First-principles data

Calculations on GaS4Sc5 (space group I4/m) with r2SCAN meta-GGA yield a real relative permittivity (n² − k²) at 633 nm of -0.01 and a dielectric loss factor ε″ at 633 nm wavelength of 13.
Calculations on I2SnTb2 (space group R-3m) with r²SCAN+rVV10 yield an avg. Bader charge (Tb) of 1.64 e, an avg. Bader charge (Sn) of -1.87 e and an avg. Bader charge (I) of -0.70 e.
With r2SCAN meta-GGA, we obtain for RhRu7 (space group Fm-3m) a DOS near EF (about ±0.2 eV) of 0.954 states/eV per atom.
With DFT-LDA, we obtain for Nb3SSe7W (space group P3m1) (remark: doubtful: it includes the strain energy of another functional's geometry) a ΔEf of -0.85 eV atom⁻¹.
With r²SCAN+rVV10 with HSE06 band edges, we obtain for Cd(0001)/SiC(10−10) (4H structure) a Schottky barrier height for electrons of 1.77 eV.
With r2SCAN meta-GGA, we obtain for Ag2Ba4Ir (space group C2/m) a 400–700 nm absorption cross section per volume of a sphere in water in the small-particle limit of 24 μm²/μm³ and a 700–1350 nm absorption cross section per volume of a sphere in water in the small-particle limit of 8.3 μm²/μm³.
Calculations on MgGe(SO4)3 (space group R3c) with r2SCAN meta-GGA yield an E_above_hull of 3 meV atom⁻¹, an E_coh per atom of 4.52 eV atom⁻¹ and a ρ_calc of 2.95 g/cc.
Calculations on Br4IK (space group I4/mcm) with r²SCAN+rVV10 yield an E_above_hull of 0.0 meV atom⁻¹, an E_coh per atom of 2.10 eV atom⁻¹, a ρ_calc of 3.76 g/cc and a formation enthalpy with spin-orbit coupling of -0.719 eV atom⁻¹.